hybrid DFT (HSE06) gives Cs2LiAlCl6 (Fm-3m) (at 1.5 GPa) a calculated electronic band gap of 5.41 eV.
HISS predicts that HfFeIrGa (F-43m, no. 216) has a calculated electronic band gap of 1.63 eV.
r²SCAN+rVV10 gives AlReCl8 (Cmcm) a calculated electronic band gap of 0.12 eV.
vdW-DF3-opt1 gives TiNb2Ru3 (P-3m1, no. 164) a calculated electronic band gap of 0.00 eV.
vdW-DF-cx predicts that HfRh5 (Cmmm, no. 65) (-1.5% (100) biaxial strain) has a calculated electronic band gap of 0.00 eV.
hybrid DFT (HSE06) predicts that PbS3O10 (Pbcn, no. 60) has a calculated electronic band gap of 6.72 eV.
hybrid DFT (HSE06) gives Cd(HF)(AsF6)2 (P2_1/c, no. 14) a calculated electronic band gap of 6.99 eV.
hybrid DFT (HSE06) gives Tl2MnCr2Se6 (C2/m, no. 12) a calculated electronic band gap of 0.00 eV.